Task: estimate the r2SCAN+rVV10 result for TbPbKBr6 in P-31c, no. 163.
Answer: formation energy from the elements -1.74 eV per atom

Task: estimate the SevenNet-l3i5 (machine-learned potential) result for NbTiGe in I4/mmm.
Answer: formation energy from the elements -0.59 eV per atom

Task: estimate the r²SCAN result for Ni2Co3Fe2 in R3m, no. 160.
Answer: formation energy from the elements 0.02 eV per atom

Task: estimate the PBEsol result for Co4NbSc in F-43m, no. 216.
Answer: formation energy from the elements -0.26 eV per atom